At the r2SCAN shifted to the HSE06 gap level, CuP2 in P21/c, monoclinic shows a refractive index (589 nm, 18° from c) of 4.25, a refractive index at 589 nm for light polarized at 40° to a of 4.53 and an index of refraction along b at a wavelength of 589 nm of 4.59.
According to r²SCAN, Zn4Au4Cu in I4/mmm, tetragonal has an intraband plasma frequency of 7.99 eV, a r.m.s. Fermi speed of 12.0 ×10⁵ m/s, a resistivity–mean free path product (ρλ) of 9.55 ×10⁻¹⁶ Ω m², a minimum plasma frequency of 7.95 eV, a largest principal value of ω_p of 8.02 eV and a ρ_0λ along the best axis of 9.39 ×10⁻¹⁶ Ω m².